Simulation summary

Calculations on SbCrF6 (R-3) with HSE06 (remark: doubtful: it relaxed to a cell whose proportions differ from the given one's by over 8%) yield a net moment of 0.38 μB per atom.